First-principles data

Calculations on LaMg2VN4 (Pmn21) with r2SCAN yield a Cv (T = 50 K) of 20.0 J/(mol K), a Cv (T = 100 K) of 53.6 J/(mol K), a Cv (T = 200 K) of 112.8 J/(mol K), a Cv (T = 298 K) of 147.2 J/(mol K), a Cv (T = 600 K) of 182.4 J/(mol K) and a Cv (T = 1000 K) of 192.8 J/(mol K). Calculations on ScZnAl2 (Ama2) with r2SCAN yield a hull distance of 47 meV atom⁻¹, an E<sub>coh</sub> of 3.57 eV/atom, a N(E<sub>F</sub>) of 0.35 per eV per atom, an unrenormalized Sommerfeld coefficient γ<sub>0</sub> of 3.24 mJ/(mol K²) and a density of 4.06 g/cm3.